magnesium indium selenide (P-42m, No. 111) | r²SCAN+SOC | valence-band spin-orbit splitting ΔSO: 0.35 eV | spin splitting of the valence band: 0.00 meV | valence-band spin-splitting strength αv: 0.07 eV Å | conduction-band spin splitting: 0.00 meV | conduction-band spin-splitting coefficient α: 0.07 eV Å
half-Heusler SnPtTi (F-43m, No. 216) | r²SCAN+SOC | valence-band spin-orbit splitting ΔSO: 0.45 eV | spin splitting of the valence band: 0.00 meV | conduction-band spin splitting: 0.00 meV
ordered Cd0.5Zn0.5SiP2 (I-4, No. 82) | r²SCAN+SOC | valence-band spin-orbit splitting ΔSO: 0.067 eV | spin splitting of the valence band: 1 meV | valence-band spin-splitting strength αv: 0.07 eV Å | conduction-band spin splitting: 0.00 meV | conduction-band spin-splitting coefficient α: 0.05 eV Å
antifluorite sodium telluride | r²SCAN+SOC | valence-band spin-orbit splitting ΔSO: 0.74 eV | spin splitting of the valence band: 0.00 meV | valence-band spin-splitting strength αv: 0.00 eV Å | conduction-band spin splitting: 0.00 meV | conduction-band spin-splitting coefficient α: 0.00 eV Å
LiSrIrH6 (F-43m) | r²SCAN+SOC | valence-band spin-orbit splitting ΔSO: 0.56 eV | spin splitting of the valence band: 16 meV | conduction-band spin splitting: 5 meV | conduction-band spin-splitting coefficient α: 0.14 eV Å